Calculations on monoclinic Ba1 N4 Ta2 [Cc, monoclinic] with DFT-r2SCAN yield a largest longitudinal component of the piezoelectric stress tensor in any direction of 0.99 C m⁻², a maximum longitudinal piezoelectric strain coefficient of 46.4 pC/N, a highest piezoelectric d constant for shear deformation of 110 pC/N, a magnitude of the hydrostatic piezoelectric coefficient d$_{h}$ of 37.7 pC/N, an effective g$_{33}$ along the optimum direction of 310 mV m/N and a max. thickness-mode k² of 14.4 %.
With DFT-r2SCAN, we obtain for orthorhombic Ag1 Bi1 Ca2 S4 [Fmm2, orthorhombic] a largest longitudinal component of the piezoelectric stress tensor in any direction of 2.45 C m⁻², a maximum longitudinal piezoelectric strain coefficient of 29.3 pC/N, a highest piezoelectric d constant for shear deformation of 58.5 pC/N, a magnitude of the hydrostatic piezoelectric coefficient d$_{h}$ of 20.8 pC/N, an effective g$_{33}$ along the optimum direction of 80.2 mV m/N and a max. thickness-mode k² of 17.2 %.
Calculations on triclinic P4 Ru1 Si4 [P1, triclinic] with DFT-r2SCAN yield a largest longitudinal component of the piezoelectric stress tensor in any direction of 0.24 C m⁻², a maximum longitudinal piezoelectric strain coefficient of 1.4 pC/N, a highest piezoelectric d constant for shear deformation of 2.3 pC/N, a magnitude of the hydrostatic piezoelectric coefficient d$_{h}$ of 1.1 pC/N, an effective g$_{33}$ along the optimum direction of 9.0 mV m/N and a max. thickness-mode k² of 0.2 %.
Calculations on rhombohedral Bi1 Te3 Y1 [R3m, rhombohedral] with r2SCAN+rVV10 and r2SCAN yield a largest longitudinal component of the piezoelectric stress tensor in any direction of 0.94 C m⁻², a maximum longitudinal piezoelectric strain coefficient of 19.6 pC/N, a highest piezoelectric d constant for shear deformation of 21.4 pC/N, a magnitude of the hydrostatic piezoelectric coefficient d$_{h}$ of 23.4 pC/N, an effective g$_{33}$ along the optimum direction of 124 mV m/N and a max. thickness-mode k² of 11.9 %.
Calculations on hexagonal B1 Nd3 O9 W1 [P6$_{3}$, hexagonal] with DFT-r2SCAN yield a largest longitudinal component of the piezoelectric stress tensor in any direction of 0.74 C m⁻², a maximum longitudinal piezoelectric strain coefficient of 4.2 pC/N, a highest piezoelectric d constant for shear deformation of 8.6 pC/N, a magnitude of the hydrostatic piezoelectric coefficient d$_{h}$ of 4.0 pC/N, an effective g$_{33}$ along the optimum direction of 30.9 mV m/N and a max. thickness-mode k² of 1.9 %.
Calculations on half-Heusler DyNiBi with DFT-r2SCAN yield a largest longitudinal component of the piezoelectric stress tensor in any direction of 0.24 C m⁻², a maximum longitudinal piezoelectric strain coefficient of 2.5 pC/N, a highest piezoelectric d constant for shear deformation of 4.3 pC/N, a magnitude of the hydrostatic piezoelectric coefficient d$_{h}$ of 0.0 pC/N, an effective g$_{33}$ along the optimum direction of 12.4 mV m/N and a max. thickness-mode k² of 0.2 %.
With DFT-r2SCAN, we obtain for Nd3CuSiS7 [P63] a largest longitudinal component of the piezoelectric stress tensor in any direction of 0.69 C m⁻², a maximum longitudinal piezoelectric strain coefficient of 11.7 pC/N, a highest piezoelectric d constant for shear deformation of 14.9 pC/N, a magnitude of the hydrostatic piezoelectric coefficient d$_{h}$ of 0.0 pC/N, an effective g$_{33}$ along the optimum direction of 78.4 mV m/N and a max. thickness-mode k² of 3.1 %.
With r2SCAN+rVV10 and r2SCAN, we obtain for SrB2Se6 [Cmc21] a largest longitudinal component of the piezoelectric stress tensor in any direction of 0.21 C m⁻², a maximum longitudinal piezoelectric strain coefficient of 10.0 pC/N, a highest piezoelectric d constant for shear deformation of 11.2 pC/N, a magnitude of the hydrostatic piezoelectric coefficient d$_{h}$ of 2.4 pC/N, an effective g$_{33}$ along the optimum direction of 155 mV m/N and a max. thickness-mode k² of 2.1 %.
Calculations on NaAlO2 [P41212] with DFT-r2SCAN yield a largest longitudinal component of the piezoelectric stress tensor in any direction of 0.00 C m⁻², a maximum longitudinal piezoelectric strain coefficient of 0.0 pC/N, a highest piezoelectric d constant for shear deformation of 0.6 pC/N, a magnitude of the hydrostatic piezoelectric coefficient d$_{h}$ of 0.0 pC/N, an effective g$_{33}$ along the optimum direction of 0.0 mV m/N and a max. thickness-mode k² of 0.0 %.
Calculations on monoclinic Ca1 Nb1 O7 Si2 [C2, monoclinic] with r2SCAN and HSE06 yield a largest longitudinal component of the piezoelectric stress tensor in any direction of 0.59 C m⁻², a maximum longitudinal piezoelectric strain coefficient of 4.4 pC/N, a highest piezoelectric d constant for shear deformation of 9.7 pC/N, a magnitude of the hydrostatic piezoelectric coefficient d$_{h}$ of 1.5 pC/N, an effective g$_{33}$ along the optimum direction of 43.8 mV m/N and a max. thickness-mode k² of 1.6 %.
Calculations on Ba3Ga2Ge4O14 [P321] with DFT-r2SCAN yield a largest longitudinal component of the piezoelectric stress tensor in any direction of 0.38 C m⁻², a maximum longitudinal piezoelectric strain coefficient of 4.1 pC/N, a highest piezoelectric d constant for shear deformation of 8.4 pC/N, a magnitude of the hydrostatic piezoelectric coefficient d$_{h}$ of 0.0 pC/N, an effective g$_{33}$ along the optimum direction of 43.4 mV m/N and a max. thickness-mode k² of 0.9 %.